* La2AgIn (Fm-3m): r2SCAN reflectance (450 nm) 53 %, reflectance (550 nm) 56 %, reflectance (633 nm) 53 %, reflectance (650 nm) 53 %
* cubic MgCdIn4O8 (No. 216): LDA (remark: doubtful) hole mass (harmonic mean over directions) 6.683 m_e
* monoclinic Ag2Ti4O9 (No. 12): HSE06 calculated least direct gap 3.19 eV, calculated band gap with spin-orbit coupling 3.15 eV
* MnCu7 (Fm-3m), dilute Ru solute: r2SCAN (remark: it replaces Cu; with a chemical potential of 0.0 eV for the replaced atom) heat of solution from its element 0.33 eV
* Mn2Au (I4/mmm): r2SCAN vibrational free energy (50 K) 27 meV/atom, vibrational free energy (100 K) 23 meV/atom, vibrational free energy (200 K) 2 meV/atom, vibrational free energy (298 K) -30 meV/atom, vibrational free energy (600 K) -172 meV/atom, vibrational free energy (1000 K) -420 meV/atom
* monoclinic Hf2AlSi (No. 11): r2SCAN mean Bader basin volume (Hf) 16.1 Å³, mean Bader basin volume (Al) 15.5 Å³, mean Bader basin volume (Si) 24.3 Å³
* TiC on In2AsP(110): r2SCAN interface energy 0.80 J/m²
* I-42d CuInS2(101) on I-42d ZnSiAs2(101), fit 2: r2SCAN+rVV10 with dielectric-dependent hybrid r2SCAN band edges (remark: this method missed its lab check) valence offset (film less substrate) -0.36 eV, conduction offset (film less substrate) -0.97 eV
* rhombohedral In2BiTe (No. 166): r2SCAN+rVV10 density 7.87 g/cm³, energy above competing phases 49 meV/atom, cohesive energy 2.76 eV/atom, states at Fermi level 0.36 per eV per atom
* rhombohedral Sc3InS6 (No. 146), In-site Sn (Sn_In): HSE06 (remark: further charges may be stable) transition level above valence band (+1/-1) 1.66 eV, transition level below conduction band (+1/-1) 0.74 eV
* hexagonal HfPt2Zn3 (No. 191): r2SCAN absorption of a small sphere in water (400 to 700 nm) 19 μm²/μm³, absorption of a small sphere in water (700 to 1350 nm) 3.5 μm²/μm³
* orthorhombic BaAuGe2 (No. 63): r2SCAN unscreened plasma energy of free electrons 4.00 eV, least unscreened plasma energy over polarisations 2.18 eV, lowest plasmon 11.75 eV, sunlight absorbed by an opaque piece 45 %, daylight through a 10 nm film 34 %, width of hyperbolic range 0.00 eV
* defect chalcopyrite MnGa2S4, 600 K: r2SCAN frequency below which heat is carried (50%) 48 cm-1, frequency below which heat is carried (90%) 83 cm-1
* Ge31Se69 glass: r2SCAN+rVV10 (remark: a learned potential made the glass) harmonic heat capacity (100 K) 0.215 J/(g K), harmonic heat capacity (150 K) 0.261 J/(g K), harmonic heat capacity (200 K) 0.284 J/(g K), harmonic heat capacity (250 K) 0.297 J/(g K), harmonic heat capacity (300 K) 0.305 J/(g K), harmonic heat capacity (400 K) 0.313 J/(g K)
* tetragonal Hf2Zn2In (No. 127): r2SCAN states at Fermi level with spin-orbit coupling 0.32 per eV per atom
* Cr5Si3B (P63/mcm): r2SCAN density 5.93 g/cm³